Calculated properties

Compound & Space group & Theory & Result \\
\hline
In₃P & R3̄m, rhombohedral & r²SCAN+rVV10 & nearest neighbours (In–P) 2.72 Å; nearest neighbours (In–In) 3.12 Å \\
Mg₂Ag & I4/mmm, tetragonal & r2SCAN meta-GGA & nearest neighbours (Mg–Ag) 2.85 Å \\